Task: estimate the r²SCAN + spin-orbit coupling result for orthorhombic Ti6Mn5Co (#71).
Answer: spin contribution to the magnetization 0.27 T

Q: What does r²SCAN + spin-orbit coupling give for hexagonal CeCo4B (#191)?
A: The spin contribution to the magnetization is 0.52 T.
In the lab, it shows a saturation moment per atom of 0.183 μB (CeCo4B type).

Q: What does r²SCAN + spin-orbit coupling give for orthorhombic Hf5Co6Zn (#71)?
A: The spin contribution to the magnetization is 0.27 T.

Task: estimate the r²SCAN + spin-orbit coupling result for Mg2GaCrN4 (Pmn21).
Answer: spin contribution to the magnetization 0.12 T

Q: What does r²SCAN + spin-orbit coupling give for FeCo7 (R-3m)?
A: The spin contribution to the magnetization is 2.14 T.

Q: What does r²SCAN + spin-orbit coupling give for orthorhombic iron monostannide (#51)?
A: The spin contribution to the magnetization is 0.80 T.

Q: What does r²SCAN + spin-orbit coupling give for rhombohedral Cd2PaVO6 (#146)?
A: The spin contribution to the magnetization is 0.18 T.

Task: estimate the r²SCAN + spin-orbit coupling result for rhombohedral Zr3Fe8Co (#160).
Answer: spin contribution to the magnetization 1.22 T

Task: estimate the r²SCAN + spin-orbit coupling result for Fe4Ni5 (Immm).
Answer: spin contribution to the magnetization 1.74 T

Q: What does r²SCAN + spin-orbit coupling give for orthorhombic MoCoNi14 (#38)?
A: The spin contribution to the magnetization is 0.65 T.

Task: estimate the r²SCAN + spin-orbit coupling result for rhombohedral Cu2Cr3TiSe8 (#166).
Answer: spin contribution to the magnetization 0.35 T

Q: What does r²SCAN + spin-orbit coupling give for tetragonal FePt5Cu2 (#139)?
A: The spin contribution to the magnetization is 0.54 T.